DFT results

crystal & symmetry & functional & result \\
\hline
HfRuPdGa & I-4m2 & LDA & unit cell volume 119.9 Å³; number of formula units Z 2; volume per atom 14.99 Å³ \\
BaCu3Al2 & Cmmm & r2SCAN & unit-cell volume 221.9 Å³; number of formula units Z 2; volume per atom 18.49 Å³ \\
LiYbPb & P-6m2 & r2SCAN+rVV10 & unit cell volume (9 atoms) 217.8 Å³ \\
KH & Fm-3m & MS2 & unit cell volume (Z = 4) 178.3 Å³; volume per atom 22.29 Å³ \\
monoclinic Pt1 Se4 W1 & P2/m, monoclinic & vdW-DF2 & unit cell volume (6 atoms) 151.8 Å³ \\
orthorhombic Ge1 O4 Sn1 & Cmmm, orthorhombic & PBEsol & conventional cell volume 129.3 Å³; number of formula units Z 2 \\
monoclinic Co3 Cs2 F12 Ni1 & C2/m, monoclinic & r2SCAN+U & cell volume (Z = 2) 550.8 Å³ \\
RbTi2W3N6 & P-6m2 & r2SCAN & cell volume V (Z = 1) 130.4 Å³ \\
tetragonal Ge2 Pt2 Th1 & P4/nmm, tetragonal & r2SCAN & unit cell volume (Z = 2) 190.6 Å³; volume per atom 19.06 Å³ \\
monoclinic Cu4 Li3 S4 & P2/m, monoclinic & r2SCAN+rVV10 & unit-cell volume 162.6 Å³; number of formula units Z 1 \\
VReSb4 & Cm & r2SCAN & volume of the unit cell 250.9 Å³; number of atoms in the cell 12 \\
monoclinic I1 P1 Pd2 Sb2 & P21, monoclinic & r2SCAN & conventional cell volume (12 atoms) 269.9 Å³ \\
cubic Laves phase YNi2 & - & r2SCAN & conventional cell volume 361.2 Å³; number of formula units Z 8 \\
LaTaNbIr2 & I-4m2 & HSE06 & cell volume 210.7 Å³; number of atoms in the cell 10; volume per atom 21.07 Å³ \\
Tl3MoO3F3 & R3 & r2SCAN & volume of the conventional unit cell (hexagonal axes) 551.4 Å³; number of formula units Z 3 \\
orthorhombic Hf1 Sn3 & Pmma, orthorhombic & r2SCAN & volume of the conventional unit cell 219.4 Å³; number of formula units Z 2; volume per atom 27.43 Å³ \\
orthorhombic Ag3 Ta5 & Cmm2, orthorhombic & r2SCAN & cell volume (16 atoms) 283.2 Å³ \\
tetragonal Au1 Cu1 O4 Sr2 & P4/mmm, tetragonal & MACE-MPA-0 (machine-learned potential) & volume of the conventional unit cell 125.6 Å³; number of atoms in the cell 8; volume per atom 15.70 Å³ \\
rhombohedral H8 Hf1 Se4 Zr3 & R3m, rhombohedral & WC & cell volume V (hexagonal axes) 574.2 Å³; number of atoms in the cell 48 \\
CePtBi & F-43m & MS1 & unit cell volume (Z = 4) 315.3 Å³ \\
tetragonal Pd4 Rh1 Sc5 & P4/mmm, tetragonal & PBEsol & unit-cell volume (Z = 1) 171.6 Å³ \\
trigonal Na5 P2 Rb1 & P3m1, trigonal & PBEsol & volume of the unit cell (8 atoms) 212.4 Å³; volume per atom 26.55 Å³ \\
rhombohedral Cu4 Sb10 Sn1 & R3m, rhombohedral & r2SCAN & unit cell volume (hexagonal axes, 45 atoms) 1437 Å³; volume per atom 31.92 Å³ \\
monoclinic Br4 Cs1 Mo1 & P21/c, monoclinic & r2SCAN & conventional cell volume (24 atoms) 846.0 Å³ \\
K3ScV2O8 & P-3m1 & r2SCAN & cell volume V 212.9 Å³; number of atoms in the cell 14; volume per atom 15.20 Å³ \\
HfOs2Al2 & I4/mmm & r2SCAN & volume of the conventional unit cell (Z = 2) 151.4 Å³ \\
Nb3Mo2Au & P4/mmm & r2SCAN & cell volume V (6 atoms) 102.7 Å³ \\
orthorhombic Ir1 Sr3 Zn3 & Cmcm, orthorhombic & r2SCAN+rVV10 & cell volume V 702.5 Å³; number of formula units Z 4; volume per atom 25.09 Å³ \\
beta-germanium(IV) sulfide & - & rev-vdW-DF2 & unit cell volume (Z = 16) 1241 Å³ \\
monoclinic I1 O7 Sb5 & P21/c, monoclinic & revPBE+D3 & unit cell volume 957.8 Å³; number of formula units Z 4; volume per atom 18.42 Å³ \\
beta-tridymite silicon dioxide & - & MACE-MPA-0 (machine-learned potential) & conventional cell volume (Z = 4) 207.5 Å³; volume per atom 17.29 Å³ \\
HgGaBr & P3m1 & r2SCAN+rVV10 & conventional cell volume 85.56 Å³; number of formula units Z 1; volume per atom 28.52 Å³ \\